Simulation summary

Calculations on Y3MgAlS7 (P63, hexagonal) with r2SCAN meta-GGA yield an average QTAIM charge of Y of 2.07 e, an average QTAIM charge of Mg of 1.69 e, an average QTAIM charge of Al of 2.36 e and an average QTAIM charge of S of -1.46 e.
With r2SCAN meta-GGA, we obtain for InHf4N3 (P63/mmc, hexagonal) an average QTAIM charge of In of -0.83 e, an average QTAIM charge of Hf of 1.71 e and an average QTAIM charge of N of -2.00 e.
Calculations on C7H10AgN3O3 (P-1, triclinic) with r2SCAN+rVV10 yield an average QTAIM charge of Ag of 0.59 e, an average QTAIM charge of C of 0.19 e, an average QTAIM charge of O of -0.59 e, an average QTAIM charge of N of -0.51 e and an average QTAIM charge of H of 0.14 e.
With r2SCAN meta-GGA, we obtain for YFe2AsN (Cmcm) an average QTAIM charge of Y of 1.87 e, an average QTAIM charge of Fe of 0.48 e, an average QTAIM charge of As of -1.11 e and an average QTAIM charge of N of -1.73 e.
With r2SCAN+rVV10, we obtain for RbPtUTe3 (Cmcm, orthorhombic) an average QTAIM charge of Rb of 0.79 e, an average QTAIM charge of Pt of -0.68 e, an average QTAIM charge of U of 1.71 e and an average QTAIM charge of Te of -0.61 e.
With r2SCAN meta-GGA, we obtain for K3NaCd2F9 (P-3m1, trigonal) an average QTAIM charge of K of 0.91 e, an average QTAIM charge of Na of 0.90 e, an average QTAIM charge of Cd of 1.57 e and an average QTAIM charge of F of -0.75 e.
Calculations on Y3CoIn3Ge2 (P-62m, hexagonal) with r2SCAN meta-GGA yield an average QTAIM charge of Y of 1.58 e, an average QTAIM charge of Co of -0.85 e, an average QTAIM charge of In of -0.24 e and an average QTAIM charge of Ge of -1.59 e.
Calculations on C9H19O4PSi (P21) with r2SCAN+rVV10 yield an average QTAIM charge of H of 0.07 e, an average QTAIM charge of Si of 2.96 e, an average QTAIM charge of P of 3.53 e and an average QTAIM charge of O of -1.36 e.
With r2SCAN+U, we obtain for Ca2W3O8 (Cm) an average QTAIM charge of Ca of 1.63 e, an average QTAIM charge of W of 2.30 e and an average QTAIM charge of O of -1.27 e.
With r2SCAN+rVV10, we obtain for C18H8B2N4O4 (P-1, triclinic) an average QTAIM charge of C of 0.35 e, an average QTAIM charge of H of 0.10 e, an average QTAIM charge of B of 1.54 e, an average QTAIM charge of O of -1.36 e and an average QTAIM charge of N of -1.18 e.
Calculations on Gd5Pb3 (P63/mcm, hexagonal) with r2SCAN meta-GGA yield an average QTAIM charge of Gd of 1.24 e and an average QTAIM charge of Pb of -2.06 e.
With r2SCAN meta-GGA, we obtain for Ba2PtIn7 (P-4m2, tetragonal) an average QTAIM charge of Ba of 1.27 e, an average QTAIM charge of Pt of -1.20 e and an average QTAIM charge of In of -0.19 e.
With r2SCAN meta-GGA, we obtain for TiTa2P (Cmcm, orthorhombic) an average QTAIM charge of Ti of 1.19 e, an average QTAIM charge of Ta of 0.31 e and an average QTAIM charge of P of -1.82 e.
Calculations on LaCm3(PO4)4 (Cm, monoclinic) with r2SCAN meta-GGA yield an average QTAIM charge of La of 2.29 e, a mean net Bader charge per curium atom of 2.26 e, an average QTAIM charge of P of 3.88 e and an average QTAIM charge of O of -1.54 e.
With r2SCAN meta-GGA, we obtain for La2MoCrC3 (Cm, monoclinic) an average QTAIM charge of La of 1.42 e, an average QTAIM charge of Mo of 0.99 e, an average QTAIM charge of Cr of 1.08 e and an average QTAIM charge of C of -1.63 e.
Calculations on KIn5Br6 (C2/m) with r2SCAN+rVV10 yield an average QTAIM charge of K of 0.83 e, an average QTAIM charge of In of 0.72 e and an average QTAIM charge of Br of -0.74 e.